{"compound": "monoclinic AsTe2", "space_group": "C2/m, No. 12", "method": "hybrid DFT (HSE06)", "calculated E_g (with SOC) [eV]": 0.00}
{"compound": "monoclinic Au8Ag2Ni", "space_group": "C2/m, No. 12", "method": "DFT (r2SCAN)", "calculated E_g (with SOC) [eV]": 0.00}
{"compound": "Sc2PtZn3", "space_group": "Fmmm", "method": "DFT (r2SCAN)", "calculated E_g (with SOC) [eV]": 0.00}
{"compound": "MgAu2Zn", "space_group": "P63/mmc", "method": "DFT (r2SCAN)", "calculated E_g (with SOC) [eV]": 0.00}
{"compound": "Ba3Np2N6", "space_group": "I4/mmm", "method": "DFT (r2SCAN)", "calculated E_g (with SOC) [eV]": 0.00}
{"compound": "Ta2NiTeSe4", "space_group": "Cmcm", "method": "r2SCAN+rVV10", "calculated E_g (with SOC) [eV]": 0.00}
{"compound": "trigonal IrRhMnO6", "space_group": "P-31c, No. 163", "method": "r2SCAN+U", "calculated E_g (with SOC) [eV]": 0.00}
{"compound": "orthorhombic Pd4Sr2Sb3", "space_group": "Cmce, No. 64", "method": "DFT (r2SCAN)", "calculated E_g (with SOC) [eV]": 0.00}